{"compound": "cubic IrNb6Ta", "space_group": "Pm-3", "method": "r²SCAN", "energy above hull [meV/atom]": 31, "cohesive energy [eV/atom]": 6.93, "states at Fermi level [per eV per atom]": 1.00, "unenhanced Sommerfeld coefficient [mJ/(mol K²)]": 18.80, "density [g/cm³]": 10.92, "formation energy with spin-orbit coupling [eV/atom]": -0.234}
{"compound": "tetragonal AgLa2NV", "space_group": "P4/mmm", "method": "r²SCAN", "energy above hull [meV/atom]": 35, "cohesive energy [eV/atom]": 4.76, "states at Fermi level [per eV per atom]": 0.48, "unenhanced Sommerfeld coefficient [mJ/(mol K²)]": 5.60, "density [g/cm³]": 6.77}
{"compound": "orthorhombic In2NiSn4Y2", "space_group": "Cmmm", "method": "r²SCAN", "energy above hull [meV/atom]": 18, "cohesive energy [eV/atom]": 3.90, "states at Fermi level [per eV per atom]": 0.42, "unenhanced Sommerfeld coefficient [mJ/(mol K²)]": 8.91, "density [g/cm³]": 7.20, "formation energy with spin-orbit coupling [eV/atom]": -0.483}
{"compound": "monoclinic LaN3NbZr", "space_group": "P21/m", "method": "r²SCAN", "energy above hull [meV/atom]": 18, "cohesive energy [eV/atom]": 6.68, "states at Fermi level [per eV per atom]": 0.32, "unenhanced Sommerfeld coefficient [mJ/(mol K²)]": 4.50, "density [g/cm³]": 7.53}